DFT results

Calculations on Cl as an interstitial at the interface of InAs on GaSb(001) (1.33×10¹⁴ per cm²) with r2SCAN yield an interfacial interstitial energy relative to the main interface site of 0.00 eV and an interstitial energy in the InAs interior with respect to the main interface site of 0.21 eV.
With HSE06, we obtain for HfSi₂(010)/Si(001) interface with Sb substituted for Si (1.69×10¹⁴ cm⁻²) (remark: the contact is strongly strained; an idealized interface; the same calculation in r2SCAN failed its lab check) an energy with respect to the main interfacial site when replacing Si in the silicon interior of 0.87 eV, an energy change on moving the impurity from the main interface site to a substitutional site in the third atomic layer of Si of 0.54 eV, an energy for Si-site substitution in the second HfSi₂ atomic layer with respect to the main interfacial site of 0.00 eV and an E_rel (Si site, HfSi₂ interior, main interface site = 0) of -0.09 eV.
Calculations on Pt(001) contact on GaN(0001) with N replaced by C at the interface (1.42×10¹⁴ cm⁻²) with r2SCAN (remark: an idealized interface; this method failed its lab check on Si and Ge) yield an E_rel (N site, GaN interior, main interface site = 0) of 0.72 eV, an energy at the N site in the sixth atomic layer of GaN relative to the main interface site of 0.65 eV, an E(N site, 4th atomic layer of GaN) − E(main interface site) of 0.53 eV, an energy for N-site substitution in the second GaN atomic layer with respect to the main interfacial site of 0.00 eV and an energy of the dopant on an interfacial N site with respect to the main interface site of 0.12 eV.
Calculations on the Cl interstitial at the interface between Ge and the Si(001) substrate (1.69×10¹⁴ cm⁻²) with r2SCAN (remark: another sort of site may lie lower) yield a relative energy of an interstitial in bulk silicon (main interface site as zero) of 0.04 eV, an interfacial interstitial energy relative to the main interface site of 0.00 eV and a relative energy of an interstitial in bulk germanium (main interface site as zero) of 0.93 eV.
Calculations on S in place of Si at the interface of Ti5Si3(0001) on Si(111) (1.95×10¹⁴ per cm²) with HSE06 (remark: another sort of site lies lower; the contact is strongly strained; a lone dopant may differ; an idealized interface; the same calculation in r2SCAN failed its lab check) yield an energy with respect to the main interfacial site when replacing Si in the silicon interior of 2.97 eV, an energy change on moving the impurity from the main interface site to a substitutional site in the third atomic layer of Si of 2.22 eV, an energy for Si-site substitution in the second Ti₅Si₃ atomic layer with respect to the main interfacial site of 0.00 eV, an interfacial interstitial energy relative to the main interface site of -0.83 eV and an E_rel (Si site, Ti₅Si₃ interior, main interface site = 0) of 1.57 eV.
Calculations on PdGe(001)/Ge(111) interface with B substituted for Ge (1.2×10¹⁴ cm⁻²) with r2SCAN (remark: an idealized interface; this method failed its lab check) yield an energy with respect to the main interfacial site when replacing Ge in the germanium interior of 0.40 eV, an energy change on moving the solute from the main interface site to a substitutional site in the 6th Ge atomic layer of 0.31 eV, an energy change on moving the impurity from the main interface site to a substitutional site in the third atomic layer of Ge of 0.15 eV, a relative energy (Ge site in the 2nd Ge atomic layer vs. main interface site) of 0.04 eV, an energy with respect to the main interfacial site when replacing Ge in the first atomic layer of germanium of 0.00 eV and an E_rel (Ge site, PdGe interior, main interface site = 0) of 0.95 eV.
Calculations on Al in place of Si at the interface of TiSi(001) on Si(111) (1.95×10¹⁴ per cm²) with HSE06 (remark: a nearly equal site gives another shift; the contact is strongly strained; an idealized interface; the same calculation in r2SCAN failed its lab check) yield an energy with respect to the main interfacial site when replacing Si in the silicon interior of 1.12 eV, an energy change on moving the impurity from the main interface site to a substitutional site in the third atomic layer of Si of 0.57 eV, a relative energy (Si site in the 2nd Si atomic layer vs. main interface site) of 0.00 eV, an energy for Si-site substitution in the second TiSi atomic layer with respect to the main interfacial site of 0.08 eV and an E_rel (Si site, TiSi interior, main interface site = 0) of 0.58 eV.
With r2SCAN, we obtain for Sb in place of Ge or Si at the interface of NiSi0.5Ge0.5(10-1) on Si0.5Ge0.5(111) (1.88×10¹⁴ per cm²) (remark: a nearly equal site gives another shift; an idealized interface; this method failed its lab check) an E_rel (Ge site, Si₀.₅Ge₀.₅ interior, main interface site = 0) of 0.94 eV, an E_rel (Si site, Si₀.₅Ge₀.₅ interior, main interface site = 0) of 0.97 eV, an energy at the Si site in the sixth atomic layer of Si₀.₅Ge₀.₅ relative to the main interface site of 0.90 eV, an energy difference (Ge site in the 3rd atomic plane of Si₀.₅Ge₀.₅ minus main interface site) of 0.66 eV, an energy on the Si site in the first atomic layer of Si₀.₅Ge₀.₅ relative to the main interface site of 0.30 eV and an energy on the Ge site in the first atomic layer of NiSi₀.₅Ge₀.₅ relative to the main interface site of 0.00 eV.